## AgCu2I4 (space group P-42m), +2.4% biaxial strain in the (001) plane
GFN1-xTB (tight binding) results
calculated band gap: 0.0 eV

## NpMgCsTe₃ (space group Cmcm, No. 63)
r²SCAN+rVV10 results
calculated band gap: 1.1 eV

## ZnAg₃KC₆N₆ (space group P312, No. 149), lattice parameters set to KAg₃CdC₆N₆ values
GW (G0W0 from HSE06) results
calculated band gap: 5.5 eV

## Am₆NiSi₂S₁₄ (space group P3, No. 143)
DFT-HSE06 results
calculated band gap: 1.2 eV